First-principles data

DFT (r2SCAN) predicts that CrMn₈Ni₉Al₁₈ in C2/m, #12 has a unit-cell volume (Z = 2) of 910.8 Å³ and a volume per atom of 12.65 Å³.
DFT (r2SCAN) gives Ba2Sr2AsSe2I in P2/m a unit-cell volume of 290.1 Å³, a number of atoms in the cell of 8 and a volume per atom of 36.26 Å³.
DFT (r2SCAN) gives Na2AgBi3ZrS8 in C2/m a unit-cell volume of 724.6 Å³, a number of atoms in the cell of 30 and a volume per atom of 24.15 Å³.
DFT (LDA) predicts that 1T-HfSe2 in P-3m1 has a unit-cell volume (3 atoms) of 69.78 Å³.
DFT (r2SCAN) predicts that Ni₉HfTi₈ in P31m, #157 has a unit-cell volume of 245.2 Å³, a number of formula units Z of 1 and a volume per atom of 13.62 Å³.
OFR2 predicts that C40 TaSi2 in P6422 has a unit-cell volume of 129.0 Å³, a number of formula units Z of 3 and a volume per atom of 14.33 Å³.
DFT (r2SCAN) gives ReMnB in Fmmm, #69 a unit-cell volume (24 atoms) of 261.4 Å³ and a volume per atom of 10.89 Å³.
r2SCANh gives tetragonal CsAuI3 perovskite in I4/mmm a unit-cell volume of 860.4 Å³ and a number of formula units Z of 4.
MACE-MPA-0 (machine-learned potential) gives Cu₄In₃ in I4/mmm, #139 a unit-cell volume of 238.6 Å³, a number of formula units Z of 2 and a volume per atom of 17.05 Å³.
SevenNet-l3i5+D3(BJ) (machine-learned potential) gives YSc₄GaN₆ in P4mm, #99 a unit-cell volume (12 atoms) of 139.5 Å³ and a volume per atom of 11.62 Å³.
PET-OMat-S (machine-learned potential) gives BaFe2S4 in I4/m a unit-cell volume of 304.7 Å³ and a number of formula units Z of 2.
r2SCAN+rVV10 predicts that K2TeS2 in Imm2 has a unit-cell volume (Z = 2) of 284.5 Å³ and a volume per atom of 28.45 Å³.
DFT (r2SCAN) predicts that KLuF₄ in P2₁/m, #11 has a unit-cell volume of 162.1 Å³ and a number of formula units Z of 2.
r2SCAN+rVV10 gives ScZrTe₄ in P2/m, #10 a unit-cell volume of 183.3 Å³ and a number of formula units Z of 1.
HSE06+D3 gives Te₂O₃F₂ in P-1, #2 a unit-cell volume (Z = 2) of 199.8 Å³.
PBE0 predicts that Al₂S₃ in Cc, #9 has a unit-cell volume of 439.9 Å³ and a number of atoms in the cell of 20.